DFT results

r2SCAN, harmonic gives Li3MoO4 (P-1, #2) an upper bound over lower bound of the lowest forbidden phonon frequency range (DFT-r2SCAN, 1 if there is none) of 1, a zero-point energy (r2SCAN) of 72.8 meV/atom and a vib. entropy (298 K, r2SCAN) of 124.0 J/(mol K).
r2SCAN, harmonic predicts that CaZr2O2N2 (R-3m) has an upper bound over lower bound of the lowest forbidden phonon frequency range (DFT-r2SCAN, 1 if there is none) of 1, a zero-point energy (r2SCAN) of 65.8 meV/atom and a vib. entropy (298 K, r2SCAN) of 132.3 J/(mol K).
r2SCAN, harmonic predicts that monoclinic GaAlO3 (C2/m, #12) has an upper bound over lower bound of the lowest forbidden phonon frequency range (DFT-r2SCAN, 1 if there is none) of 1.06, a zero-point energy (r2SCAN) of 82.9 meV/atom and a vib. entropy (298 K, r2SCAN) of 71.0 J/(mol K).
r2SCAN, harmonic predicts that Tl2Ti2O5 (C2/m, #12) has an upper bound over lower bound of the lowest forbidden phonon frequency range (DFT-r2SCAN, 1 if there is none) of 1.04, a zero-point energy (r2SCAN) of 55.6 meV/atom and a vib. entropy (298 K, r2SCAN) of 263.7 J/(mol K).
r2SCAN, harmonic predicts that Sc2AlSi2 (P4/mbm) has an upper bound over lower bound of the lowest forbidden phonon frequency range (DFT-r2SCAN, 1 if there is none) of 1.16, a zero-point energy (r2SCAN) of 47.2 meV/atom and a vib. entropy (298 K, r2SCAN) of 115.0 J/(mol K).
r2SCAN, harmonic gives Cu3Sn (P63/mmc) an upper bound over lower bound of the lowest forbidden phonon frequency range (DFT-r2SCAN, 1 if there is none) of 1, a zero-point energy (r2SCAN) of 24.6 meV/atom and a vib. entropy (298 K, r2SCAN) of 153.6 J/(mol K).
r2SCAN, harmonic gives Sc2Au3Al5 (Cmc2_1, #36) (element: Al) an upper bound over lower bound of the lowest forbidden phonon frequency range (DFT-r2SCAN, 1 if there is none) of 1.15, a zero-point energy (r2SCAN) of 36.4 meV/atom, a vib. entropy (298 K, r2SCAN) of 310 J/(mol K), an average vibrational frequency of Al (r2SCAN) of 260 cm^-1, a ⟨F⟩_Al (r²SCAN) of 114 N/m and a 1D u_rms(Al) at 0 K (r2SCAN) of 0.0525 Å.
r2SCAN, harmonic gives SbO2 (R3m) an upper bound over lower bound of the lowest forbidden phonon frequency range (DFT-r2SCAN, 1 if there is none) of 1.02, a zero-point energy (r2SCAN) of 65.4 meV/atom and a vib. entropy (298 K, r2SCAN) of 2.63 k_B per atom. Measurements on Sb2O4 (phase not stated) find a standard entropy of 30.3 cal/(mol K) (298.16 K).
r2SCAN, harmonic predicts that BaZnOSe (Cmcm) has an upper bound over lower bound of the lowest forbidden phonon frequency range (DFT-r2SCAN, 1 if there is none) of 1.47, a zero-point energy (r2SCAN) of 33.0 meV/atom and a vib. entropy (298 K, r2SCAN) of 140.0 J/(mol K).
r2SCAN, harmonic predicts that LuBiO2 (R-3m) has an upper bound over lower bound of the lowest forbidden phonon frequency range (DFT-r2SCAN, 1 if there is none) of 1.23, a zero-point energy (r2SCAN) of 44.2 meV/atom and a vib. entropy (298 K, r2SCAN) of 123.2 J/(mol K).
r2SCAN, harmonic gives Mg2HgCdS4 (I-42m) an upper bound over lower bound of the lowest forbidden phonon frequency range (DFT-r2SCAN, 1 if there is none) of 1.04, a zero-point energy (r2SCAN) of 37.9 meV/atom and a vib. entropy (298 K, r2SCAN) of 260.0 J/(mol K).
r2SCAN, harmonic predicts that BaBi2Ta2O9 (barium bismuth tantalate) (Fmm2, #42) has an upper bound over lower bound of the lowest forbidden phonon frequency range (DFT-r2SCAN, 1 if there is none) of 1.01, a zero-point energy (r2SCAN) of 57.5 meV/atom and a vib. entropy (298 K, r2SCAN) of 342 J/(mol K).
r2SCAN, harmonic gives Ti2ZnN MAX phase an upper bound over lower bound of the lowest forbidden phonon frequency range (DFT-r2SCAN, 1 if there is none) of 1.06, a zero-point energy (r2SCAN) of 56.9 meV/atom and a vib. entropy (298 K, r2SCAN) of 90.4 J/(mol K).
r2SCAN, harmonic gives Bi2ZnO6 (P4_2/mnm, #136) an upper bound over lower bound of the lowest forbidden phonon frequency range (DFT-r2SCAN, 1 if there is none) of 1.19, a zero-point energy (r2SCAN) of 59.0 meV/atom and a vib. entropy (298 K, r2SCAN) of 201.6 J/(mol K).
r2SCAN, harmonic gives Pt2B (Pnnm, #58) an upper bound over lower bound of the lowest forbidden phonon frequency range (DFT-r2SCAN, 1 if there is none) of 1.75, a zero-point energy (r2SCAN) of 44.3 meV/atom and a vib. entropy (298 K, r2SCAN) of 97.2 J/(mol K).
r2SCAN, harmonic gives Hf3SnO8 (P2, #3) an upper bound over lower bound of the lowest forbidden phonon frequency range (DFT-r2SCAN, 1 if there is none) of 1, a zero-point energy (r2SCAN) of 67.2 meV/atom and a vib. entropy (298 K, r2SCAN) of 233 J/(mol K).
r2SCAN, harmonic predicts that KBa5Po(BO3)3 (I4/mcm) has an upper bound over lower bound of the lowest forbidden phonon frequency range (DFT-r2SCAN, 1 if there is none) of 1.87, a zero-point energy (r2SCAN) of 68.3 meV/atom and a vib. entropy (298 K, r2SCAN) of 534 J/(mol K).
r2SCAN, harmonic predicts that Ta4SiC2 (Cmcm) (element: Ta) has an upper bound over lower bound of the lowest forbidden phonon frequency range (DFT-r2SCAN, 1 if there is none) of 1.35, a zero-point energy (r2SCAN) of 57.7 meV/atom, a vib. entropy (298 K, r2SCAN) of 170.8 J/(mol K), an average vibrational frequency of Ta (r2SCAN) of 148 cm^-1, a ⟨F⟩_Ta (r²SCAN) of 281 N/m and a 1D u_rms(Ta) at 0 K (r2SCAN) of 0.0271 Å.
r2SCAN, harmonic predicts that NiRuBe2 (Fm-3m) has an upper bound over lower bound of the lowest forbidden phonon frequency range (DFT-r2SCAN, 1 if there is none) of 1.87, a zero-point energy (r2SCAN) of 59.9 meV/atom and a vib. entropy (298 K, r2SCAN) of 82.4 J/(mol K).
r2SCAN, harmonic predicts that Al2GeS (I-42d, #122) has an upper bound over lower bound of the lowest forbidden phonon frequency range (DFT-r2SCAN, 1 if there is none) of 1.11, a zero-point energy (r2SCAN) of 45.7 meV/atom and a vib. entropy (298 K, r2SCAN) of 103.2 J/(mol K).
r2SCAN, harmonic gives Zr6Cu3P8 (Pm, #6) an upper bound over lower bound of the lowest forbidden phonon frequency range (DFT-r2SCAN, 1 if there is none) of 1.13, a zero-point energy (r2SCAN) of 41.3 meV/atom and a vib. entropy (298 K, r2SCAN) of 468 J/(mol K).
r2SCAN+rVV10, harmonic predicts that Pb3In4O12 (P-1, #2) has an upper bound over lower bound of the lowest forbidden phonon frequency range (DFT-r2SCAN, 1 if there is none) of 1.01, a zero-point energy (r2SCAN) of 58.7 meV/atom and a vib. entropy (298 K, r2SCAN) of 428 J/(mol K).
r2SCAN, harmonic predicts that La3Bi2Ga3O12 (Ia-3d, #230) has an upper bound over lower bound of the lowest forbidden phonon frequency range (DFT-r2SCAN, 1 if there is none) of 1.03, a zero-point energy (r2SCAN) of 54.1 meV/atom and a vib. entropy (298 K, r2SCAN) of 484 J/(mol K).
r2SCAN, harmonic predicts that LiRh31 (Pm-3m, #221) (element: Li) has an upper bound over lower bound of the lowest forbidden phonon frequency range (DFT-r2SCAN, 1 if there is none) of 1.67, a zero-point energy (r2SCAN) of 33.4 meV/atom, a vib. entropy (298 K, r2SCAN) of 973 J/(mol K), an average vibrational frequency of Li (r2SCAN) of 401 cm^-1, a ⟨F⟩_Li (r²SCAN) of 66 N/m and a 1D u_rms(Li) at 0 K (r2SCAN) of 0.0789 Å.